First-principles data

## MgZn4STe4 (I-4, #82)
DFT (PBEsol) results
harmonic average of the effective mass of holes over crystal directions: 0.265 m0
shear modulus (VRH average): 21.88 GPa
aggregate Young's modulus Y (VRH): 57.42 GPa
elastic constant C11: 75.07 GPa
elastic constant C12: 35.86 GPa

## Pd2US4 (I4_1/a, #88)
DFT (r2SCAN) results
μ0M: 0.17 T

## RbKNaTiOF5 (Imm2, #44)
SevenNet-l3i5+D3(BJ) (machine-learned potential) results
shear modulus (VRH average): 24.79 GPa
aggregate Young's modulus Y (VRH): 62.79 GPa
frequency of the highest optical mode at Γ in the computed cell: 875.0 cm^-1
Hill-averaged Poisson ratio: 0.266
longitudinal wave speed cL in a polycrystal: 4.813 km/s
transverse acoustic velocity vT in polycrystalline form: 2.716 km/s

## Ba2N2H (C2/c, #15), +1% biaxial strain parallel to (001)
DFT (PBEsol) results
softest optical mode frequency at q = 0 (negative if unstable): 61.01 cm^-1

## Sr2LaPd4Ge4 (Immm)
DFT (r2SCAN) results
Sr 4d partial density of states at the Fermi level per eV per Sr atom: 0.39
La 5d partial density of states at the Fermi level per eV per La atom: 0.54
La 4f partial density of states at the Fermi level per eV per La atom: 0.076
Pd 4d partial density of states at the Fermi level per eV per Pd atom: 0.26
Ge 4s partial density of states at the Fermi level per eV per Ge atom: 0.024
Ge 4p partial density of states at the Fermi level per eV per Ge atom: 0.55

## Pb2(BO3)Br (P321, #150)
DFT (r2SCAN) results
remark: without LO-TO splitting
highest-frequency Γ mode without LO–TO splitting: 1216 cm^-1

## Ca2Pd2In (C2/c, #15)
DFT (r2SCAN) results
r2SCAN square-wire resistivity ρ (w = 8 nm, T = 300 K, any SOC correction included): 39.5 μΩ·cm
Drude relaxation time at 300 K (r2SCAN, with any spin-orbit correction): 28.1 fs
r2SCAN Ziman electron-phonon resistivity at 77 K, SOC-corrected where applicable: 3.85 μΩ·cm
Drude plasma energy at the r2SCAN level, with any correction for the spin-orbit interaction: 2.95 eV
phonon-limited TCR at 300 K (r2SCAN, including any SOC correction): 0.349 % per K
resistivity anisotropy ρ_max/ρ_min (r2SCAN, with any spin-orbit correction): 2.43

## Cr2FeIr6 (Fmmm, #69), 193Ir Mössbauer spectroscopy
DFT (r2SCAN) results
mean isomer shift δ with respect to metallic iridium: 0.59 mm/s

## CsCl-type RuSi (Pm-3m, #221), single germanium impurity atom
DFT (r2SCAN) results
remark: it replaces Si; with a chemical potential of -1.3 eV for the replaced atom
heat of solution with respect to the pure elemental solute: -0.29 eV

## Ca5LaGa6 (Cmmm, #65)
DFT (r2SCAN) results
Re(ε) at 633 nm: -8.7
ε2 at 633 nm: 16

## ameghinite (NaB3O3(OH)4)
DFT (r2SCAN) results
splitting of the top two valence bands: 0.00 eV

## DyPtSi (Pnma, #62)
DFT (r2SCAN) results
bulk modulus: 142 GPa

## sapphire (Al2O3), pair made of a Hf-on-Al substitution and a Zn-on-Al substitution
PBE0 results
remark: Hf_Al–Zn_Al(-2) is lower with its parts further apart
binding energy Eb (Hf_Al^{-} + Zn_Al^{-} ⇌ (Hf_Al–Zn_Al)^{2-}, energy released on pairing): -0.05 eV

## YScO3 (Ibca, #73), Mg-on-Y substitution, Wyckoff position 8e at (0, 0.25, 0.04)
DD-RSH-CAM results
(2+/+) thermodynamic transition level above the valence band edge: 1.76 eV
(2+/+) thermodynamic transition level below the conduction band edge: 5.18 eV
(+/0) thermodynamic transition level above the valence band edge: 1.95 eV
donor ionization energy (+/0): 4.99 eV
acceptor ionization energy (0/−): 2.18 eV
(0/−) thermodynamic transition level below the conduction band edge: 4.76 eV

## Hf2S3Se (P21/m), sheet, 3 layers
HSE06+D3 results
theoretical E_gap: 1.62 eV

## ordered Hf0.5Zr1.5Cu (P4mm, #99)
DFT (r2SCAN) results
width of the hyperbolic frequency range: 0.00 eV
⟨ε2^inter⟩ (800–2500 nm): 42

## AgGeTeS (Cm, #8)
r²SCAN+rVV10 results
lightness in the CIE L*a*b* color space: 63
CIELAB a*: 2
colour coordinate b*: -2
metric chroma C*ab: 3

## Fr2AsBr5 (I4mm, #107)
r²SCAN+rVV10 results
electron effective mass in the ab plane: 0.83 m0
me* along c: 1.2 m0

## Ta3Nb2Au (P4/mmm, #123)
DFT (r2SCAN) results
lightness in the CIE L*a*b* color space: 78
CIELAB a*: 4
colour coordinate b*: 2
metric chroma C*ab: 5

## Li2ZrN2 (P-3m1, #164)
DFT (r2SCAN) results
E_above_hull: 0.0 meV atom⁻¹
cohesive energy per atom: 5.00 eV/atom
density ρ: 4.37 g/cc

## CaZn2 (Imma, #74)
DFT (r2SCAN) results
unscreened Drude plasma energy: 4.69 eV
smallest eigenvalue of the unscreened plasma frequency tensor: 4.20 eV
−ε1/ε2 at 633 nm: 0.58
fraction of incident sunlight absorbed by an opaque specimen: 32 %
light transmittance τv of a 10 nm layer: 26 %
⟨ε2^inter⟩ (800–2500 nm): 37

## SrY4Rh5 (P4/mmm, #123)
DFT (r2SCAN) results
bulk modulus: 98 GPa

## La4MgAg5 (P4/mmm, #123)
DFT (r2SCAN) results
450 nm reflectance: 52 %
550 nm reflectance: 60 %
633 nm reflectance: 62 %
650 nm reflectance: 61 %

## Cd3Se2S (Cc, #9), S vacancy, growth conditions most conducive to defect formation
r²SCAN+rVV10 with HSE06 band edges results
remark: further charges may be stable
defect formation enthalpy with the Fermi energy at midgap: 1.22 eV

## ordered GaAs0.875P0.125 (F-43m, #216), holes in the valence band
r²SCAN with spin–orbit coupling results
S (900 K, doping 1e+18 cm⁻³): 622 μV/K
S (900 K, doping 1e+19 cm⁻³): 430 μV/K
S (900 K, doping 1e+20 cm⁻³): 245 μV/K
S (900 K, doping 1e+21 cm⁻³): 104 μV/K

## Ni4Zn3Si (P4/mmm, #123)
DFT (r2SCAN) results
DOS at the Fermi level: 0.36 per eV per atom

## Sr(10-10)/tetragonal GeO2(100)
r²SCAN+rVV10 with HSE06 band edges results
remark: this method failed a lab check: a barrier's change between two metals on one substrate
Schottky barrier Φn: -0.30 eV
Schottky barrier Φp: 4.05 eV

## MnInBr3 (Pnma, #62)
r²SCAN+U+rVV10 and PBEsol+U results
ν of the strongest IR band: 138 cm^-1
integrated intensity of the strongest infrared absorption band: 175 km/mol
total infrared intensity: 744 km/mol
largest ωLO among the polar modes: 213 cm^-1

## La2Cu3Ga2 (C2/m, #12)
DFT (r2SCAN) results
unscreened Drude plasma energy: 3.28 eV
smallest eigenvalue of the unscreened plasma frequency tensor: 2.44 eV
lowest plasmon energy: 12.52 eV
−ε1/ε2 at 633 nm: 0.46
fraction of incident sunlight absorbed by an opaque specimen: 40 %
light transmittance τv of a 10 nm layer: 32 %

## MoRu2B4 (Immm, #71)
DFT (r2SCAN) results
stiffness coefficient c44: 137 GPa
stiffness coefficient c55: 206 GPa
stiffness coefficient c66: 170 GPa

## NaHg(SO4)F (C2/c, #15)
DFT (r2SCAN) results
formation energy: -1.56 eV/atom

## CaSn3Te4 (I4/mmm, #139)
r²SCAN+rVV10 results
formation energy: -0.68 eV/atom